Calculated properties

Compound; Space group; Case; Method; Remark; Result; lab value
Sr3Au4Al7; C2/m, no. 12; -; DFT (r2SCAN); -; "interband ε2 (0.5 eV) 73; interband ε2 (0.75 eV) 73; interband ε2 (1 eV) 51; interband ε2 (1.25 eV) 38; interband ε2 (1.5 eV) 30; interband ε2 (2 eV) 20"; -
Na4BiIn3S8; R-3m, no. 166; -; DFT (r2SCAN); -; "field gradient Vzz (Bi) 2.33 ×10²¹ V/m²; field gradient's asymmetry (Bi) 0.00; quadrupole coupling size (Bi) 23.8 MHz; highest NQR line (Bi) 3.96 MHz; field gradient Vzz (In) 1.39 ×10²¹ V/m²; field gradient's asymmetry (In) 0.93"; -
HNiTe2; Pmn21; -; hybrid DFT (HSE06); -; density of states within about 0.2 eV of the Fermi level 0.143 states/eV per atom; -
BaSrCa2Se4; P2/m, no. 10; -; r2SCAN and r2SCAN+rVV10; -; highest polar longitudinal frequency 249 cm-1; -
Sr2RhO3(101) surface; Immm, no. 71; terminated by Sr over O, from the bulk band edges; DFT (r2SCAN); -; surface ionization energy 2.01 eV; -
Ba4AuSb2; R-3m; -; r2SCAN+rVV10; -; resistivity times mean free path along worst axis 47.1 ×10⁻¹⁶ Ω m²; -
Ta2Ru; I4/mmm; -; DFT (r2SCAN); -; density 15.5 g/cm³; -
Ba3In2As4; Pnnm, no. 58; -; r2SCAN+rVV10 shifted to the HSE06 gap; -; "theoretical onset above band gap 0.27 eV; onset of direct absorption at 10 per μm 2.02 eV; direct absorption at 589 nm 11 per μm; efficiency of an ideal solar cell 0.5 μm thick by direct absorption 20.9 %"; -
NbMn2P12; C2/c; (001) surface, ending in P over Mn; DFT (r2SCAN); -; surface energy 1.13 J/m2; -
CuNiZn2; P4/mmm, no. 123; -; DFT (r2SCAN); -; "resistivity times mean free path, ρλ (in the basal plane) 7.144 10⁻¹⁶ Ω m²; resistivity times mean free path, ρλ (along c) 6.989 10⁻¹⁶ Ω m²"; -
Cu2CdIn2Se5; Cm, no. 8; -; r2SCAN with spin–orbit coupling; The undoped crystal's own electrons and holes change the coefficient by 10 μV/K or more up to 10¹⁹ per cm³ at 300 K, up to 10²⁰ at 600 K and up to 10²⁰ at 900 K, and the second set's often at heavier doping and lower temperature too. Those values, of which some even have their sign reversed, hang on the gap, and on giving electrons and holes the same relaxation time. r2SCAN can close a real gap. HSE06 gives these bands a gap of 0.58 eV; "undoped Seebeck coefficient with scattering by density of states (300 K) -47 μV/K; undoped Seebeck coefficient with scattering by density of states (600 K) -38 μV/K; undoped Seebeck coefficient with scattering by density of states (900 K) -36 μV/K"; -
CIN; R3m, no. 160; -; HSE06+BSE; -; "binding energy of the lowest direct exciton 2.087 eV; energy of the lowest bright exciton 3.768 eV; refractive index at 589 nm with excitons 1.954"; -
α-gallium orthoarsenate; -; -; rev-vdW-DF2; -; energy of formation -1.55 eV/atom; formation enthalpy -240.6 kcal/mol (298 K)
C8H9N3S; P21, no. 4; -; r2SCAN+rVV10; -; "energy above hull 202 meV/atom; cohesive energy 4.79 eV/atom; density 1.54 g/cm³"; -
ThSe3; P21/m; -; r2SCAN+rVV10; -; "energy above hull 6 meV/atom; cohesive energy 5.18 eV/atom; density 6.70 g/cm³; formation energy with spin-orbit coupling -1.567 eV/atom"; density 6.69 g/cm³ (ZrSe3 type, directly measured, not X-ray)
Na2P2S6; P21/m, no. 11; -; DFT (r2SCAN); -; "electron density of states mass 4.3 m_e; effective density of conduction states at 300 K 2.2e+20 per cm³; distance to the next conduction band 0.13 eV; hole mass 2.9 m_e; hole density of states mass 6.4 m_e; effective density of valence states at 300 K 4e+20 per cm³"; -
Y2RhPt5; Pbam, no. 55; -; DFT (r2SCAN); -; "states at the Fermi level per eV per atom of its element (Y 4d) 0.32; states at the Fermi level per eV per atom of its element (Rh 4d) 1.55; states at the Fermi level per eV per atom of its element (Pt 5d) 0.81"; -
FrAmO2(NO3)3; R-3c; -; DFT (r2SCAN); -; "mean Bader basin volume (Fr) 40.2 Å³; mean Bader basin volume (Am) 14.1 Å³; mean Bader basin volume (N) 6.1 Å³; mean Bader basin volume (O) 16.7 Å³"; -
La2Zn5Si; Cmcm, no. 63; -; DFT (r2SCAN); -; "width of hyperbolic range 0.00 eV; mean interband ε2 from 800 to 2500 nm 34"; -
Ga4Al2P3As3; Pm; +2.4% uniaxial strain along [100]; DFT (PBEsol); -; "hole mass (harmonic mean over directions) 0.167 m_e; energy relative to the unstrained cell 4.524 meV/atom; uniaxial stress, positive in tension 2.874 GPa"; -
YAl7N8; Cm, no. 8; magnesium at the aluminum position (Mg_Al), crystallographic site 2a located at 0.1, 0, 0.67; r2SCAN with HSE06 band edges; further charges may be stable; emission width at 300 K (electron capture at charge 0) 0.52 eV; -
ZnGaON; Pca21, no. 29; lithium at the zinc position (Li_Zn), at the chemical potentials of the host's decomposition phases; r2SCAN with HSE06 band edges; further charges may be stable; "formation energy with Fermi level at valence band top (charge 0) 2.28 eV; formation energy with Fermi level at valence band top (charge -1) 3.18 eV"; -
YAg; Pnma, no. 62; -; DFT (r2SCAN); -; "plasma frequency 2.88 eV; rms Fermi velocity 3.11 ×10⁵ m/s; resistivity times mean free path 20.4 ×10⁻¹⁶ Ω m²; lowest plasma frequency 2.32 eV; highest plasma frequency 3.30 eV; resistivity times mean free path along best axis 15.1 ×10⁻¹⁶ Ω m²"; -
amorphous Sr0.7Sc0.3O1.15 on 4H-SiC; -; -; r2SCAN with hybrid band edges; a learned potential made the glass; hole barrier 1.89 eV; -
R-3m CaCN2(11-20) on P63mc CdS(11-20); -; -; r2SCAN+rVV10; -; "work of separation 0.606 J/m²; shortest distance across 2.24 Å; interface dipole -1.64 eV"; -
PtAu2F6; P21/c; -; r2SCAN with spin–orbit coupling; The undoped crystal's own electrons and holes change the coefficient by 10 μV/K or more up to 10¹⁹ per cm³ at 600 K and up to 10²⁰ at 900 K, and the second set's often at heavier doping and lower temperature too. Those values hang on the gap, and on giving electrons and holes the same relaxation time. r2SCAN usually makes a gap too narrow. HSE06 gives these bands a gap of 1.52 eV; "undoped conductivity over relaxation time (best conducting, 300 K) 5.1e-05 ×10¹⁸ per Ω m s; undoped conductivity over relaxation time (best conducting, 600 K) 0.071 ×10¹⁸ per Ω m s; undoped conductivity over relaxation time (best conducting, 900 K) 0.97 ×10¹⁸ per Ω m s; undoped conductivity over relaxation time (second, 300 K) 1.7e-05 ×10¹⁸ per Ω m s; undoped conductivity over relaxation time (second, 600 K) 0.018 ×10¹⁸ per Ω m s; undoped conductivity over relaxation time (second, 900 K) 0.21 ×10¹⁸ per Ω m s"; -
h-BN; P63/mmc; +2.4% uniaxial strain along [1-100]; G0W0+BSE; -; "binding energy of the lowest direct exciton 0.778 eV; energy of the lowest bright exciton 6.016 eV; refractive index at 589 nm with excitons 2.080"; "unstrained BN (3-coordinated, P63/mmc): refractive index 1.952 (at 589 nm, mean over crystal directions); unstrained BN (hexagonal, P63/mmc): exciton binding energy 150 meV (approximate)"
AgZnGaS3; Cm, no. 8; -; hybrid DFT (HSE06); -; volume 21.2 Å³/atom; -
monoclinic tungsten(VI) oxide; P21/c, no. 14; -; DFT (r2SCAN); -; "density 7.18 g/cm³; energy above competing phases -48 meV/atom; cohesive energy 6.44 eV/atom"; density 7.16 g/cm³, cohesive energy 2439.8 kJ/mol (standard enthalpy of atomisation at 298 K)
L12 NbIr3(110)/orthorhombic V2MoO8(010); -; -; r2SCAN+rVV10 with HSE06 band edges; this method failed a lab check: a barrier's change between two metals on one substrate; "electron barrier -0.0613 eV; hole barrier 2.01 eV"; -
Ni3Cu; Pmmm, no. 47; -; DFT (r2SCAN); -; "interband ε2 (3 eV) 9.8; interband ε2 (5 eV) 4.1"; -
Zr2Al4C5; R-3m, no. 166; n-type carriers; r2SCAN with spin–orbit coupling; The undoped crystal's own electrons and holes change the coefficient by 10 μV/K or more up to 10²¹ per cm³ at 300 K, up to 10²¹ at 600 K and up to 10²¹ at 900 K, and the second set's often at heavier doping and lower temperature too. Those values hang on the overlap, and on giving electrons and holes the same relaxation time. r2SCAN can close a real gap. HSE06 gives these bands no gap; "Seebeck coefficient at 300 K (doping 1e+18 per cm³) -3 μV/K; Seebeck coefficient at 300 K (doping 1e+19 per cm³) -3 μV/K; Seebeck coefficient at 300 K (doping 1e+20 per cm³) -3 μV/K; Seebeck coefficient at 300 K (doping 1e+21 per cm³) -4 μV/K"; -